* CoFe7Si4O16 (Pc): r²SCAN+U unit-cell volume (56 atoms) 615.4 Å³, volume per atom 10.99 Å³
* In2B4As3Sb3 (No. 156): r²SCAN+SOC unit cell volume 246.4 Å³, number of atoms in the cell 12
* NH4H2PSe2 (No. 67): r²SCAN+D4 cell volume (40 atoms) 553.2 Å³
* Rb2K2AuICl2 (P2/m): MACE-MPA-0 (machine-learned potential) volume of the conventional unit cell 317.9 Å³, number of atoms in the cell 8
* Li2MoS4 (No. 121): vdW-DF2 volume of the conventional unit cell (Z = 2) 361.9 Å³
* CaBGeN (No. 129): PET-OMAD-S (machine-learned potential) cell volume V 110.1 Å³, number of formula units Z 2
* CaBeO2 (No. 122): HSE unit cell volume 161.9 Å³, number of formula units Z 4, volume per atom 10.12 Å³
* Ga6AsSb5 (No. 8): PET-MAD-S 1.6 (machine-learned potential) unit cell volume (24 atoms) 668.0 Å³
* GaAl5N6 (No. 6): PET-OMAD-S (machine-learned potential) cell volume 127.7 Å³, number of atoms in the cell 12
* Y2Rh3Si (R-3m): r²SCAN unit-cell volume (hexagonal axes) 309.8 Å³, number of formula units Z 3, volume per atom 17.21 Å³
* Pd3PtSe4S4 (No. 2): GGA-PBE (remark: doubtful: it relaxed to a cell whose proportions differ from the given one's by over 8%) unit-cell volume 282.0 Å³, number of atoms in the cell 12
* tetragonal BiOBr (P4/nmm): rVV10 cell volume 131.0 Å³, number of formula units Z 2
* HfZr2Ni4Ge4 (No. 71): GGA-PBEsol cell volume (Z = 2) 322.0 Å³, volume per atom 14.64 Å³
* BaMgAu2Al2 (No. 164): AM05 unit cell volume (6 atoms) 137.1 Å³
* CuAlS2 (No. 31): r²SCAN volume of the unit cell 147.9 Å³, number of formula units Z 2
* Mg3ZnGe8 (No. 166): r²SCAN volume of the conventional unit cell (hexagonal axes) 738.9 Å³, number of atoms in the cell 36